First-principles data

zircon-type HfSiO₄, (B_Si–Si_Hf) defect complex by HSE06 hybrid DFT -> transition level above valence band (0/-1) 1.52 eV, transition level below conduction band (0/-1) 5.72 eV, transition level above valence band (-1/-2) 5.83 eV, transition level below conduction band (-1/-2) 1.41 eV, transition level above valence band (-2/-3) 6.23 eV, transition level below conduction band (-2/-3) 1.01 eV
Y3CuO6 (space group P-1), Mg on Y's site, site 2i at 0.39 0.47 0.73 by HSE06 hybrid DFT -> transition level above valence band (+1/-1) 1.21 eV, transition level below conduction band (+1/-1) 1.05 eV
zinc-blende ZnS, N_S by HSE06 hybrid DFT (remark: further charges may be stable) -> transition level above valence band (+2/+1) 0.02 eV, transition level below conduction band (+2/+1) 3.35 eV, transition level above valence band (+1/0) 0.07 eV, transition level below conduction band (+1/0) 3.30 eV, transition level above valence band (0/-1) 0.33 eV, transition level below conduction band (0/-1) 3.04 eV
CuPdSbS3 (space group P212121), Cu on Pd's site by HSE06 hybrid DFT -> transition level above valence band (+1/0) 0.14 eV, transition level below conduction band (+1/0) 1.21 eV, transition level above valence band (0/-1) 1.03 eV, transition level below conduction band (0/-1) 0.31 eV
TmMoO₄F (space group C2/m), N_O, crystallographic position 8j, x/a = 0.21, y/b = 0.31, z/c = 0.16 by r2SCAN with HSE06 band edges (remark: 4f levels left out) -> transition level above valence band (+2/+1) 1.04 eV, transition level below conduction band (+2/+1) 4.17 eV, transition level above valence band (+1/0) 1.81 eV, transition level below conduction band (+1/0) 3.41 eV, transition level above valence band (0/-1) 2.49 eV, transition level below conduction band (0/-1) 2.73 eV
Ge3SiO8 (space group P3221), F on O's site, site 6c at 0.19 0.55 0.92 by r2SCAN with HSE06 band edges -> transition level above valence band (+1/-1) 3.98 eV, transition level below conduction band (+1/-1) 1.87 eV
In₂GeS₄ (space group Pnma), In_Ge by r2SCAN with HSE06 band edges -> transition level above valence band (+1/0) 0.61 eV, transition level below conduction band (+1/0) 0.68 eV, transition level above valence band (0/-1) 0.97 eV, transition level below conduction band (0/-1) 0.33 eV
polar orthorhombic HfO₂ (space group Pca2₁), (Sr_Hf–Zr_Hf) defect complex by HSE06 hybrid DFT -> transition level above valence band (0/-2) 1.20 eV, transition level below conduction band (0/-2) 4.89 eV
Cs₂RbInP₂ (space group Ibam), Sn_In by HSE06 hybrid DFT (remark: further charges may be stable) -> transition level above valence band (+1/0) 1.53 eV, transition level below conduction band (+1/0) 0.03 eV
Ba₂CaWO₆ (space group I4/m), Ca_Ba by r2SCAN with HSE06 band edges -> transition level above valence band (+1/0) 0.86 eV, transition level below conduction band (+1/0) 3.47 eV
pre-perovskite PbTiO₃ (space group I4/m), V_O, 8h site at (0.26, 0.55, 0) by DD-RSH-CAM -> transition level above valence band (+2/+1) 2.76 eV
bixbyite In2O3 (space group Ia-3), Br on O's site by DD-RSH-CAM (remark: further charges may be stable) -> transition level above valence band (+1/0) 3.67 eV, transition level below conduction band (+1/0) 0.03 eV
M'-LuTaO₄ (space group P2/c), Zr_Lu by r2SCAN with HSE06 band edges -> transition level above valence band (+1/0) 4.81 eV, transition level below conduction band (+1/0) 0.95 eV
YSnF7 (space group P21/c), interstitial F by HSE06 hybrid DFT -> transition level above valence band (+1/0) 1.16 eV, transition level below conduction band (+1/0) 6.51 eV, transition level above valence band (0/-1) 1.98 eV, transition level below conduction band (0/-1) 5.69 eV
Sr₂(CN₂)Cl₂ (space group C2/m), Srᵢ by DD-RSH-CAM (remark: further charges may be stable) -> transition level above valence band (+2/0) 5.16 eV, transition level below conduction band (+2/0) 1.96 eV
CaBi₂O₄ (space group C2/c), Hᵢ by HSE06 hybrid DFT -> transition level above valence band (+1/-1) 3.15 eV, transition level below conduction band (+1/-1) 0.52 eV
IrPTe (space group Pbca), V_Ir by HSE06 hybrid DFT (remark: further charges may be stable) -> transition level above valence band (+3/+2) 0.04 eV, transition level below conduction band (+3/+2) 1.49 eV, transition level above valence band (+2/+1) 0.22 eV, transition level below conduction band (+2/+1) 1.31 eV, transition level above valence band (+1/0) 0.37 eV, transition level below conduction band (+1/0) 1.16 eV
LaSbS₂Br₂ (space group P2₁/c), Eu_La, Wyck. 4e, frac. coords [0.38, 0.62, 0.26] by r2SCAN+rVV10 with HSE06 band edges -> transition level above valence band (0/-1) 1.20 eV, transition level below conduction band (0/-1) 1.79 eV
Ag₂MgGeS₄ (space group I-4), N_S by HSE06 hybrid DFT -> transition level above valence band (0/-1) 0.77 eV, transition level below conduction band (0/-1) 1.65 eV
orthorhombic MgSnN₂, Snᵢ by HSE06 hybrid DFT -> transition level above valence band (+1/0) 2.24 eV, transition level below conduction band (+1/0) 0.03 eV
scheelite HfGeO₄, Nb_Hf by r2SCAN with HSE06 band edges -> transition level above valence band (+1/0) 3.55 eV, transition level below conduction band (+1/0) 2.66 eV, transition level above valence band (0/-1) 5.03 eV
Mg₂SnGeN₄ (space group Pmn2₁), Al_Ge by r2SCAN with HSE06 band edges (remark: further charges may be stable) -> transition level above valence band (0/-1) 0.91 eV, transition level below conduction band (0/-1) 1.82 eV
Cd₄BeS₅ (space group I-4), Sᵢ by HSE06 hybrid DFT -> transition level above valence band (+2/+1) 0.56 eV, transition level below conduction band (+2/+1) 2.04 eV, transition level above valence band (+1/0) 0.84 eV, transition level below conduction band (+1/0) 1.76 eV
wurtzite GaN (space group P6₃mc), (As_N–O_N) defect complex by r2SCAN meta-GGA -> transition level above valence band (+2/+1) -0.27 eV